First-principles data

cubic Nb₃CrC₄ (space group Pm-3m, cubic) by WC => D(E) averaged from about 0.2 eV below to about 0.2 eV above EF 0.335 states/eV per atom, spin polarization near EF -1.76 %, maximum local spin moment 2.200 Bohr magnetons
cubic SiSe₂ (space group Fd-3m, cubic) by DFT (r2SCAN) => D(E) averaged from about 0.2 eV below to about 0.2 eV above EF 0.811 states/eV per atom
tetragonal CaRhCoP₂ (space group I-4m2, tetragonal), (1 0 0) surface, 3.9 Å film by DFT (PBEsol) => D(E) averaged from about 0.2 eV below to about 0.2 eV above EF 0.713 states/eV per atom, maximum local spin moment 0.000 Bohr magnetons
tetragonal Cd₄SnSe₅ (space group I4/mmm, tetragonal) by DFT (r2SCAN) => D(E) averaged from about 0.2 eV below to about 0.2 eV above EF 0.120 states/eV per atom
hexagonal Ti₆AlPb (space group P-6m2, hexagonal) by WC (remark: doubtful: the average over energy may be far from the value at the Fermi level itself, and can even change the other way) => D(E) averaged from about 0.2 eV below to about 0.2 eV above EF 0.923 states/eV per atom
trigonal ordered In₀.₅Al₁.₅NAs (space group P3m1, trigonal), on the lattice of GaAl3N2As2 by hybrid DFT (HSE06) => D(E) averaged from about 0.2 eV below to about 0.2 eV above EF 0.052 states/eV per atom
LaRuAs2 (space group R-3m) by DFT (r2SCAN) => D(E) averaged from about 0.2 eV below to about 0.2 eV above EF 0.648 states/eV per atom, ⟨vF⟩ 3.733 10⁵ m/s, isotropic shear modulus μ (Hill approximation) 38.37 GPa, polycrystalline Young's modulus (Hill) 103.3 GPa, c11 192.7 GPa, c12 88.71 GPa
monoclinic HfTiN (space group C2/m, monoclinic) by MS-B86bl => D(E) averaged from about 0.2 eV below to about 0.2 eV above EF 0.743 states/eV per atom
tetragonal Ta₂NbC₂Si (space group I4mm, tetragonal) by r2SCAN+SOC => D(E) averaged from about 0.2 eV below to about 0.2 eV above EF 0.214 states/eV per atom
TaVIr2 (space group I-4m2), on the lattice of TaCoIr2 by DFT (PBEsol) => D(E) averaged from about 0.2 eV below to about 0.2 eV above EF 0.870 states/eV per atom, ⟨vF⟩ 3.524 10⁵ m/s
cubic VSi₂ (space group Fm-3m, cubic) by rSCAN => D(E) averaged from about 0.2 eV below to about 0.2 eV above EF 0.699 states/eV per atom, ⟨vF⟩ 5.484 10⁵ m/s, spin polarization near EF 43.79 %, maximum local spin moment 1.992 Bohr magnetons
Cu3AsS4 (space group P-43m) by hybrid DFT (HSE06) => D(E) averaged from about 0.2 eV below to about 0.2 eV above EF 0.106 states/eV per atom
ScRhPtAu (space group Pmmm) by r2SCAN-L => D(E) averaged from about 0.2 eV below to about 0.2 eV above EF 0.774 states/eV per atom, ⟨vF⟩ 3.374 10⁵ m/s
rhombohedral Hf₃ZrCN₂ (space group R3m, rhombohedral), +4.5% uniaxial strain along [11-20], other dimensions held by DFT-LDA => D(E) averaged from about 0.2 eV below to about 0.2 eV above EF 0.487 states/eV per atom
SrCuZn2Sn (space group Imm2), on the lattice of SrAuZn2Sn by N12 => D(E) averaged from about 0.2 eV below to about 0.2 eV above EF 0.473 states/eV per atom
cubic Ti₃Ge (space group Pm-3n, cubic) by DFT (PBEsol) => D(E) averaged from about 0.2 eV below to about 0.2 eV above EF 1.496 states/eV per atom